{"compound": "chalcopyrite MgSnAs2", "method": "DFT-PBEsol", "unit cell volume [Å³]": 440.4, "number of formula units Z": 4, "volume per atom [Å³]": 27.52}
{"compound": "Ta3W6NbNi2", "space_group": "#71", "method": "DFT (r2SCAN)", "unit-cell volume (24 atoms) [Å³]": 377.7, "volume per atom [Å³]": 15.74}
{"compound": "(NH4)2SO3·H2O", "space_group": "#14", "method": "r2SCAN+rVV10", "volume of the conventional unit cell [Å³]": 605.9, "number of atoms in the cell": 68}
{"compound": "Y2Co3Si5", "space_group": "Ibam", "method": "DFT (r2SCAN)", "volume of the conventional unit cell [Å³]": 587.2, "number of formula units Z": 4, "volume per atom [Å³]": 14.68}
{"compound": "Mg2RuRh", "space_group": "#139", "method": "DFT (r2SCAN)", "unit cell volume (8 atoms) [Å³]": 120.9}
{"compound": "WC", "space_group": "Fm-3m", "method": "DFT-PBE", "unit cell volume (Z = 4) [Å³]": 83.28}
{"compound": "BaSI", "space_group": "#12", "method": "hybrid DFT (HSE06)", "unit cell volume [Å³]": 449.7, "number of formula units Z": 4}
{"compound": "La3GaSe2", "space_group": "#71", "method": "r2SCAN+rVV10", "unit-cell volume (Z = 2) [Å³]": 350.0, "volume per atom [Å³]": 29.17}
{"compound": "In4SeS3", "space_group": "#221", "method": "DFT-PBEsol", "conventional cell volume [Å³]": 180.5, "number of formula units Z": 1, "volume per atom [Å³]": 22.56}
{"compound": "InGa4AlN6", "space_group": "#156", "method": "GFN1-xTB (tight binding)", "unit cell volume [Å³]": 161.7, "number of formula units Z": 1, "volume per atom [Å³]": 13.48}
{"compound": "ZrTiNbN3", "space_group": "#44", "method": "DFT (r2SCAN)", "unit cell volume [Å³]": 129.6, "number of atoms in the cell": 12}
{"compound": "ZrPtSi", "space_group": "#189", "method": "BLYP", "volume of the unit cell [Å³]": 157.9, "number of atoms in the cell": 9}
{"compound": "CsCrTe2", "space_group": "C2/m", "method": "DFT (r2SCAN)", "conventional cell volume [Å³]": 264.1, "number of atoms in the cell": 8}
{"compound": "Ba3SrO4", "space_group": "#221", "method": "r2SCANh", "unit-cell volume [Å³]": 162.1, "number of formula units Z": 1}
{"compound": "ZrNi4As2", "space_group": "P42/mnm", "method": "DFT-PBE", "cell volume V (14 atoms) [Å³]": 189.0}
{"compound": "ScIn3Si4O14", "space_group": "#5", "method": "DFT-PBEsol", "volume of the unit cell (Z = 2) [Å³]": 524.7, "volume per atom [Å³]": 11.92}